compound & space group & functional & result \\
\hline
VFeRhGa & F-43m & r2SCAN & number of electrons in occupied 3d states per V atom 3.8; normalized first moment of the occupied V 3d projected density of states about E$_{F}$ -2.37 eV; number of electrons in occupied 3d states per Fe atom 6.8; normalized first moment of the occupied Fe 3d projected density of states about E$_{F}$ -2.26 eV; number of electrons in occupied 4d states per Rh atom 8.3; normalized first moment of the occupied Rh 4d projected density of states about E$_{F}$ -3.51 eV \\
cubic Mn1 Rh1 Ru1 Ti1 & F$\bar{4}$3m, No. 216 & r2SCAN & number of electrons in occupied 3d states per Ti atom 2.7; normalized first moment of the occupied Ti 3d projected density of states about E$_{F}$ -2.54 eV; number of electrons in occupied 3d states per Mn atom 5.5; normalized first moment of the occupied Mn 3d projected density of states about E$_{F}$ -2.87 eV; number of electrons in occupied 4d states per Ru atom 7.5; normalized first moment of the occupied Ru 4d projected density of states about E$_{F}$ -2.46 eV \\
monoclinic As4 Ca1 La2 Y1 & P2/m, No. 10 & r2SCAN+rVV10 & number of electrons in occupied 4p states per As atom 4.1; normalized first moment of the occupied As 4p projected density of states about E$_{F}$ -1.20 eV \\
orthorhombic Co1 Fe1 Ni1 V1 & Pmmm, No. 47 & r2SCAN & number of electrons in occupied 3d states per V atom 3.9; normalized first moment of the occupied V 3d projected density of states about E$_{F}$ -2.65 eV; number of electrons in occupied 3d states per Fe atom 6.7; normalized first moment of the occupied Fe 3d projected density of states about E$_{F}$ -3.05 eV; number of electrons in occupied 3d states per Co atom 7.9; normalized first moment of the occupied Co 3d projected density of states about E$_{F}$ -2.44 eV \\
monoclinic C$_{8}$H$_{9}$F$_{8}$N$_{4}$NiP & C2/c, No. 15 & r2SCAN+rVV10 & number of electrons in occupied 2p states per N atom 3.2; occupied N 2p band centre relative to the VBM -4.93 eV; number of electrons in occupied 1s states per H atom 0.6; occupied H 1s band centre relative to the VBM -6.43 eV; number of electrons in occupied 2p states per F atom 5.6; occupied F 2p band centre relative to the VBM -4.84 eV \\
trigonal O9 Sr3 Ta2 V1 & P$\bar{3}$m1, No. 164 & r2SCAN+U & number of electrons in occupied 5d states per Ta atom 2.5; occupied Ta 5d band centre relative to the VBM -6.75 eV; number of electrons in occupied 3d states per V atom 3.4; occupied V 3d band centre relative to the VBM -1.80 eV; number of electrons in occupied 2p states per O atom 5.1; occupied O 2p band centre relative to the VBM -5.37 eV \\
monoclinic Hf2 Mn1 & C2/m, No. 12 & r2SCAN & number of electrons in occupied 5d states per Hf atom 3.1; normalized first moment of the occupied Hf 5d projected density of states about E$_{F}$ -1.79 eV; number of electrons in occupied 3d states per Mn atom 5.6; normalized first moment of the occupied Mn 3d projected density of states about E$_{F}$ -2.88 eV \\
orthorhombic Ag2 Br1 Cl2 Cu1 & Cmc2$_{1}$, No. 36 & r2SCAN+rVV10 & number of electrons in occupied 3p states per Cl atom 5.6; occupied Cl 3p band centre relative to the VBM -3.88 eV \\
monoclinic Be2 Mg1 Te3 & Cc, No. 9 & r2SCAN+rVV10 & number of electrons in occupied 5s states per Te atom 1.6; occupied Te 5s band centre relative to the VBM -10.78 eV; number of electrons in occupied 5p states per Te atom 4.5; occupied Te 5p band centre relative to the VBM -2.30 eV \\
monoclinic Cs2 Np1 S6 Y2 & C2/m, No. 12 & r2SCAN+rVV10 & number of electrons in occupied 3p states per S atom 4.8; occupied S 3p band centre relative to the VBM -1.83 eV \\
tetragonal B1 Be3 Co4 & P4/mmm, No. 123 & r2SCAN & number of electrons in occupied 3d states per Co atom 7.9; normalized first moment of the occupied Co 3d projected density of states about E$_{F}$ -1.88 eV; number of electrons in occupied 2p states per B atom 2.5; normalized first moment of the occupied B 2p projected density of states about E$_{F}$ -4.98 eV \\
triclinic C$_{12}$H$_{14}$Cu$_{3}$N$_{16}$O$_{6}$ & P$\bar{1}$, No. 2 & r2SCAN+rVV10 & number of electrons in occupied 3d states per Cu atom 9.3; occupied Cu 3d band centre relative to the VBM -2.40 eV; number of electrons in occupied 2p states per C atom 2.4; occupied C 2p band centre relative to the VBM -5.78 eV; number of electrons in occupied 2p states per O atom 4.8; occupied O 2p band centre relative to the VBM -4.08 eV \\